Computed values

According to r²SCAN, hexagonal AlHgBa2Si2 (P-6m2, no. 187) has a unit cell volume of 172.0 Å³ and a number of atoms in the cell of 6.

According to r²SCAN, hexagonal molybdenum phosphide (MoP) (P63/mmc, no. 194) has a unit cell volume of 115.5 Å³ and a number of atoms in the cell of 8.

According to Stillinger-Weber (force field), tetragonal ordered Cd0.75Zn0.25Te (P-4m2, no. 115) has a unit cell volume of 259.8 Å³, a number of atoms in the cell of 8 and a volume per atom of 32.48 Å³.

At the PET-MAD-S 1.6 (machine-learned potential) level, tetragonal Ag3LiK4Se4 (I-42m, no. 121) shows a unit-cell volume of 622.0 Å³ and a number of atoms in the cell of 24.

According to r²SCAN, monoclinic PbCs3F5 (Pm, no. 6) has a unit-cell volume of 222.3 Å³ and a number of atoms in the cell of 9.

At the PET-OMat-S (machine-learned potential) level, tetragonal Ga2Co2La (P4/nmm, no. 129) shows a cell volume (Z = 2) of 174.0 Å³.

At the PET-OMat-S (machine-learned potential) level, tetragonal Hg2GeSiAs4 (I-4, no. 82) shows a cell volume V of 413.7 Å³, a number of atoms in the cell of 16 and a volume per atom of 25.86 Å³.

At the GGA-PBE level, tetragonal Fe2KAs2 (I4/mmm, no. 139) shows a cell volume (Z = 2) of 198.9 Å³ and a volume per atom of 19.89 Å³.